PBEsol gives Pt3Mg4NdLi (#38) (remark: 4f moments left out) a magnetic moment per atom of 0.00 μB per atom.

PBEsol predicts that BiAgLi (#187) has a magnetic moment per atom of 0.00 μB per atom.

r2SCAN+rVV10 predicts that BiTbTe3 (#160) (remark: 4f moments left out) has a magnetic moment per atom of 0.00 μB per atom.

r2SCAN gives BaBiO4B (#12) a magnetic moment per atom of 0.00 μB per atom.